Calculated properties

Within HSE06 hybrid DFT, rhombohedral zirconium cobalt silicide (ZrCoSi2) [R-3m] is found to have a lowest optical phonon at the zone centre (negative if imaginary) of 191.8 cm⁻¹. trigonal hafnium tungsten vanadium nitride (HfW4VN6) [P3m1] (using the HfTi4VN6 cell parameters) was studied in r2SCAN meta-GGA, where its density of states within about 0.4 eV of the Fermi level equals 0.492 states/eV per atom. Mn6FeCo [P4/mmm] was studied in r2SCAN meta-GGA, where its magnetisation equals 1.01 T and its spin polarisation at Fermi level equals -31 %. Co2P5O15 [P2/c] was studied in r2SCAN+U (remark: without LO-TO splitting), where its highest zone-center phonon frequency equals 1261 cm-1. Within r2SCAN+U, orthorhombic Al2MnAsO8 [Cmmm] is found to have a states at the Fermi level of 0.26 per eV per atom. Within r2SCAN+rVV10, triclinic N4H18Te2O10F6S2 [P1] is found to have an electrons per atom (filled shells, N 2p) of 4.2, a band centre from the valence band top (filled shells, N 2p) of -6.68 eV, an electrons per atom (filled shells, H 1s) of 0.4, a band centre from the valence band top (filled shells, H 1s) of -6.91 eV, an electrons per atom (filled shells, Te 5s) of 1.6 and a band centre from the valence band top (filled shells, Te 5s) of -8.05 eV. Within r2SCAN + spin-orbit coupling, tetragonal CaSr2BN3 [P4/mmm] is found to have a valence spin splitting of 0.00 meV, a valence spin splitting coefficient α of 0.00 eV Å, a conduction spin splitting of 0.00 meV and a conduction spin splitting coefficient α of 0.00 eV Å. tetragonal samarium silver arsenide (SmAgAs2) [P4/nmm] was studied in r2SCAN meta-GGA, where its colour CIELAB (L*) equals 72, its colour CIELAB (a*) equals 1, its colour CIELAB (b*) equals 6 and its colour CIELAB (C*) equals 6. Rb4PoS [R-3m] was studied in r2SCAN+rVV10, where its hole mass (in the ab plane) equals 3.8 m_e. The neutral N vacancy (site 1 of 5) in monoclinic TiHf5CN5 [Pm] (24-atom host supercell) was studied in r2SCAN meta-GGA, where its mean outward shift of the defect site's first shell of neighbours equals 0.021 Å and its largest shift of a host atom equals 0.046 Å. Within r2SCAN meta-GGA, rhombohedral CsClO3 [R3m] is found to have a mean phonon frequency (Cs) of 58 cm-1, a mean phonon frequency (Cl) of 478 cm-1 and a mean phonon frequency (O) of 404 cm-1. Ca2CoNbO6 [P21/m] was studied in r2SCAN+U, where its energy above hull equals 39 meV/atom and its density equals 4.69 g/cm³.